DFT results

formula	symmetry	functional	result
NaZr2N3	Immm	DFT (PBEsol)	volume of the conventional unit cell (12 atoms) 145.1 Å³; volume per atom 12.09 Å³
cubic cesium cadmium chloride	Pm-3m	DFT (r2SCAN)	volume of the conventional unit cell (5 atoms) 145.5 Å³; volume per atom 29.10 Å³
Pd5Au	Cmmm	DFT (r2SCAN)	volume of the conventional unit cell (Z = 2) 184.8 Å³
NaCl-type potassium bromide	-	revPBE	cell volume (Z = 4) 327.4 Å³
TiV2O7	R-3	r²SCAN+U	cell volume V (hexagonal axes) 508.8 Å³; number of atoms in the cell 30; volume per atom 16.96 Å³
BaSr3In4P4	I4mm	PET-MAD-S 1.6 (machine-learned potential)	unit cell volume 726.0 Å³; number of formula units Z 2
SnMo2O6	P21/c	r²SCAN+U+rVV10	cell volume (18 atoms) 210.2 Å³; volume per atom 11.68 Å³
Cu5Zn4Sn	P4/mmm	DFT (PBEsol)	volume of the conventional unit cell 134.1 Å³; number of formula units Z 1